DFT results

| Compound | Space group | Method | Computed energy gap [eV] | measured |
|---|---|---|---|---|
| rocksalt potassium bromide | Fm-3m | revPBE+D3 | 4.71 | band gap 7.6 eV |